Calculated properties

r²SCAN gives MgSe [Cm] a volume of the conventional unit cell of 315.6 Å³, a number of formula units Z of 6 and a volume per atom of 26.30 Å³.
r²SCAN gives BeHgZn2Te4 [P-4m2] a volume of the conventional unit cell of 228.9 Å³ and a number of atoms in the cell of 8.
r²SCAN gives Li₂CuH₃ [C2/c] a volume of the conventional unit cell (Z = 8) of 419.5 Å³.
GGA-PBEsol gives Ti₂RhNiAg₂Al₂ [P-4m2] a volume of the conventional unit cell (Z = 1) of 116.9 Å³.
r²SCAN gives pyrite-type PtP₂ a volume of the conventional unit cell (Z = 4) of 187.7 Å³ and a volume per atom of 15.64 Å³.
PET-OMat-S (machine-learned potential) predicts that Fe₃Ni₅ [R3m] has a volume of the conventional unit cell (hexagonal axes) of 266.8 Å³, a number of atoms in the cell of 24 and a volume per atom of 11.12 Å³.
PET-OMat-S (machine-learned potential) gives Ti₂SiGe [P2₁/m] a volume of the conventional unit cell (16 atoms) of 249.2 Å³.
SevenNet-l3i5 (machine-learned potential) gives Sr₂FeI₆ [Fm-3m] a volume of the conventional unit cell of 1267 Å³, a number of formula units Z of 4 and a volume per atom of 35.19 Å³.
HSEsol predicts that GaAl₃N₂As₂ [Cm] has a volume of the conventional unit cell of 245.9 Å³ and a number of formula units Z of 2.
GFN1-xTB (tight binding) predicts that Al₃GaP₄ [P-43m] has a volume of the conventional unit cell of 173.2 Å³ and a number of formula units Z of 1.
GFN1-xTB (tight binding) gives 3R-MoSe₂ (remark: doubtful: it relaxed to a cell whose proportions differ from the given one's by over 8%) a volume of the conventional unit cell (hexagonal axes) of 181.6 Å³ and a number of atoms in the cell of 9.
HSEsol predicts that TiVO₄ [Pmc2₁] has a volume of the conventional unit cell (Z = 2) of 128.8 Å³.